Simulation summary

[DFT-PBEsol] Mg2NiPd (space group Fm-3m), at the lattice parameters of Mg2NiCu: softest optical mode frequency at q = 0 (negative if unstable) = 135.5 1/cm
[DFT-r2SCAN] As2S3SbY6 (space group C2/m): ε_1 at 633 nm = 3.4, imaginary permittivity ε″ at 633 nm = 3.2
[DFT-HSE06] BaIn3Bi2 (space group C2/m): calculated energy gap including spin-orbit interaction = 0.00 eV
[PBEsol+D3] MgGa2S4 (space group P-42m) (remark: without LO-TO splitting): highest Γ-point phonon frequency = 382 1/cm
[DFT-PBEsol] LaPdSi (space group P-6m2), -1.2% uniaxial strain along [1-100]: softest optical mode frequency at q = 0 (negative if unstable) = 91.07 1/cm
[r²SCAN+rVV10] I6KNa3Tl2 (space group C2/m): I 5p-band center vs. VBM (occupied states) = -1.54 eV
[DFT-HSE06] F5KLiY (space group P21/c), H interstitial defect (H_i): transition level ε(-/+) measured from the VBM = 6.31 eV, transition level ε(-/+) measured down from the CBM = 3.25 eV
[PBEsol+D3(BJ)] C12H8N2O4 (space group P-1), P = 4 GPa (remark: doubtful): direction-averaged hole mass m_h (harmonic mean) = 4.351 mₑ